Simulation summary

r2SCAN, of the electrons alone, at long wavelengths run on wurtzite-derived Zn2PN3 finished: birefringence = 0.014, refractive index = 2.241